{"compound": "silver tetracyanoborate", "space_group": "#215", "method": "HSE06+BSE", "exciton binding energy (lowest direct state) [eV]": 1.888, "lowest dipole-allowed exciton energy [eV]": 4.371, "strong-absorption edge at α = 10 × 10⁴ cm⁻¹ [eV]": 4.220, "reflectance (589 nm) [%]": 6.131, "index of refraction at 589 nm": 1.658}
{"compound": "NaLaZrO4", "space_group": "#129", "method": "HSE06+BSE", "remark": "doubtful", "exciton binding energy (lowest direct state) [eV]": 0.895, "real part of the complex refractive index at 589 nm with excitonic effects": 1.976}
{"compound": "strontium metatantalate", "space_group": "#162", "method": "HSE06+BSE", "exciton binding energy (lowest direct state) [eV]": 1.124, "lowest dipole-allowed exciton energy [eV]": 4.955, "real part of the complex refractive index at 589 nm with excitonic effects": 2.099}
{"compound": "Te2SeSO8", "space_group": "#8", "system": "-0.5% [010] uniaxial strain", "method": "G0W0+BSE", "exciton binding energy (lowest direct state) [eV]": 0.515, "lowest dipole-allowed exciton energy [eV]": 4.419, "real part of the complex refractive index at 589 nm with excitonic effects": 2.210}